First-principles data

| Crystal | Symmetry | Case | Functional | Remark | Result |
|---|---|---|---|---|---|
| K2MgMnCl6 | R-3m | - | r2SCAN+U+rVV10 | - | electron mass (in the ab plane) 7.3 m_e |
| Zr6C5O | No. 12 | - | r2SCAN meta-GGA | - | energy of formation -1.43 eV per atom |
| Ba2Ca2BiSbSe | No. 107 | - | r2SCAN+rVV10 | has imaginary modes | most imaginary phonon frequency -68 cm-1; highest phonon frequency 349 cm-1; highest longitudinal phonon frequency at gamma 349 cm-1 |
| cubic perovskite SrNbO3 | - | - | r2SCAN meta-GGA | - | bulk modulus 190 GPa |
| HgAu2SnSeS3 | Cm | - | HSE06 hybrid DFT | - | computed least direct gap 1.15 eV |
| Ba2CrWO6 | No. 139 | at a temperature of 300 K | r2SCAN+U | - | lattice thermal conductivity 4.8 W/(m K); isotopically pure lattice thermal conductivity 4.8 W/(m K); lattice thermal conductivity in 100 nm grains 3.6 W/(m K); lattice thermal diffusivity 1.9 mm²/s; isochoric heat capacity 2.44 MJ/(m³ K); heat capacity weighted anharmonic linewidth percent of frequency 2.1 |
| Ta2MoS6 | C2/m | - | r2SCAN+rVV10 | - | states at Fermi level with spin-orbit coupling 0.25 per eV per atom |
| Cu4Au5Al | P4/mmm | - | r2SCAN meta-GGA | - | computed band gap with spin-orbit coupling 0.00 eV |
| Ni5Al3Si2 | No. 63 | - | r2SCAN meta-GGA | - | states at the Fermi level per eV per atom of its element (Ni 3d) 0.39; states at the Fermi level per eV per atom of its element (Al 3p) 0.18; states at the Fermi level per eV per atom of its element (Si 3p) 0.22 |
| BaNi(SeO4)2 | No. 148 | - | HSE06 hybrid DFT | - | sizes of the largest moments within atomic spheres (Ni) 1.75 μB |
| CsRbSiTe3 | C2/m | - | r2SCAN+rVV10 | - | elastic constant (C46) 0.3 GPa |
| CaRu2Ga3 | No. 191 | - | r2SCAN meta-GGA | - | volume 17.4 Å³ per atom |